First-principles data

Task: estimate the PBEsol, harmonic result for Cu4VSCl6 [F-43m].
Answer: PBEsol first phonon gap edge ratio (upper/lower, 1 if gapless) 1.53, harmonic ZPVE at the GGA-PBEsol level 31.8 meV atom⁻¹ and vibrational entropy at 298 K (PBEsol) 433 J/(mol K)

Task: estimate the PBEsol, harmonic, at constant volume result for K2TeO3 [P31m].
Answer: harmonic lattice specific heat at 298 K computed with the PBEsol functional 129.6 J/(mol K)

Measurements on LaB6 (Pm-3m) find a linear thermal expansion coefficient of 6.4 10⁻⁶/K (cubic, ceramic), a heat capacity of 96.9 J/(mol K) (298.15 K) and a standard entropy of 83.16 J/(mol K) (298 K).
Task: estimate the GGA-PBEsol result for LaB6 [Pm-3m].
Answer: frequency of the lowest Γ-point optical mode (negative values denote imaginary frequencies) 185.2 cm^-1, coefficient of linear expansion at 300 K averaged over the three principal axes 5.080 ppm/°C, Grüneisen parameter at 300 K 1.217, Cp(300 K) 96.60 J/(mol K) and S at 298.15 K 83.72 J/(mol K)

Task: estimate the a learned potential, harmonic, at constant volume, on a structure that the potential relaxed and DFT didn't result for Nb6Sn2B [P-62m] (element: Sn).
Answer: harmonic phonon heat capacity at 298 K calculated with a machine-learned potential 202.5 J/(mol K)

Task: estimate the PBEsol, harmonic, at constant volume result for IrSbAs [P21/c].
Answer: harmonic lattice specific heat at 298 K computed with the PBEsol functional 70.2 J/(mol K)

Task: estimate the r²SCAN, harmonic result for RuSb2Te [P21/c] (element: Sb).
Answer: ratio of upper to lower edge energy of the lowest-energy phonon gap with the r2SCAN meta-GGA (taken as 1 if gapless) 1, E_ZPE (r2SCAN) 28.6 meV atom⁻¹, entropy of lattice vibrations at 298 K at the r2SCAN level 140.0 J/(mol K), Sb phonon band center from r2SCAN 141 cm^-1, r²SCAN average force constant of antimony 161 N/m and RMS displacement of Sb along one axis at 0 K (r2SCAN) 0.0341 angstrom

Q: What does PBEsol, quasi-harmonic to first order, at constant pressure, with the electrons' part, if any give for Tm4IrHg2Cd [P4/mmm]?
A: The molar heat capacity Cp at 300 K using the PBEsol functional is 204.8 J/(mol K).

Task: estimate the GGA-PBEsol result for ThCr2Si2-type Co2ScSi2.
Answer: frequency of the lowest Γ-point optical mode (negative values denote imaginary frequencies) 196.8 cm^-1, coefficient of linear expansion at 300 K averaged over the three principal axes 7.953 ppm/°C, Grüneisen parameter at 300 K 1.517, Cp(300 K) 108.70 J/(mol K) and S at 298.15 K 111.25 J/(mol K)

Measurements on ZnO (P63mc) at ambient pressure find a linear thermal expansion coefficient of 3 10⁻⁶/K (ceramic, 298 K, 0.5% porosity), a Grüneisen parameter of 0.64 (298 K) and a standard entropy of 43.93 J/(mol K) (298.15 K). Measurements on ZnO (wurtzite, P63mc) at ambient pressure find a heat capacity of 40.2 J/(mol K) (298 K).
Task: estimate the PET-OMAD-S (machine-learned potential) result for ZnO (P = 4 GPa).
Answer: frequency of the lowest Γ-point optical mode (negative values denote imaginary frequencies) 81.19 cm^-1, coefficient of linear expansion at 300 K averaged over the three principal axes 2.943 ppm/°C, Grüneisen parameter at 300 K 0.493, Cp(300 K) 39.88 J/(mol K) and S at 298.15 K 45.38 J/(mol K)

Task: estimate the PET-OMAD-S (machine-learned potential) result for SrCa2NSb [P4/mmm].
Answer: coefficient of linear expansion at 300 K averaged over the three principal axes 14.63 ppm/°C, Grüneisen parameter at 300 K 1.524, Cp(300 K) 117.30 J/(mol K) and S at 298.15 K 168.25 J/(mol K)

Task: estimate the a learned potential, harmonic, at constant volume, on a structure that the potential relaxed and DFT didn't result for LiCa2IrN2 [Pmmm].
Answer: harmonic phonon heat capacity at 298 K calculated with a machine-learned potential 121.8 J/(mol K)

When CdGeP2 (I-42d) is measured, the standard entropy is 135.6 J/(mol K).
Q: What does self-consistent phonons (a learned potential corrected by r²SCAN, on DFT's structure as the potential relaxed it when warm) give for chalcopyrite CdGeP2 [I-42d] (temperature: 300)?
A: The F_vib(300 K, SCPH, r2SCAN-corrected MLIP) is -6.5 meV atom⁻¹, the SCPH vibrational entropy S_vib at 300 K (r2SCAN-corrected potential) is 119.6 J/(mol K), the temperature above which the structure is dynamically stable by SCPH with a machine-learning potential corrected to r2SCAN is 0.0 K and the degree of anharmonicity σ at 300 K from SCPH with a machine-learned potential corrected to r2SCAN, neglecting zero-point vibrations is 0.19.

Q: What does PBEsol, quasi-harmonic to first order, at constant pressure, with the electrons' part, if any give for Li5Pd4Zn2Ga7 [P-3m1]?
A: The molar heat capacity Cp at 300 K using the PBEsol functional is 428 J/(mol K).

Q: What does a learned potential, harmonic, on a structure that the potential relaxed and DFT didn't give for Li4CaSeS2 [R-3m]?
A: The ω_upper/ω_lower of the lowest phonon gap (MLIP, 1 if none) is 1, the zero-point energy from a machine-learned potential is 49.2 meV atom⁻¹ and the S_vib (298 K, MLIP) is 184.8 J/(mol K).

Experimentally, C (graphite, P63/mmc) has a standard entropy of 5.74 J/(mol K) (298.15 K).
Q: What does PET-OMAD-S (machine-learned potential) give for 4H diamond (C)?
A: The S at 298.15 K is 2.554 J/(mol K).

Experiment gives NaF (Fm-3m) at ambient pressure a heat capacity of 46.82 J/(mol K) (single crystal, 298.15 K). Experiment gives NaF (NaCl structure, Fm-3m) at ambient pressure a Grüneisen parameter of 1.51 (from thermal data). Experiment gives NaF (NaCl type, Fm-3m) at ambient pressure a linear thermal expansion coefficient of 36 10⁻⁶/K. Experiment gives NaF (villiaumite, Fm-3m) at ambient pressure a standard entropy of 51.3 J/(mol K).
Task: estimate the GGA-PBEsol result for rocksalt NaF [Fm-3m] (P = 6 GPa).
Answer: coefficient of linear expansion at 300 K averaged over the three principal axes 19.70 ppm/°C, Grüneisen parameter at 300 K 1.403, Cp(300 K) 44.72 J/(mol K) and S at 298.15 K 44.98 J/(mol K)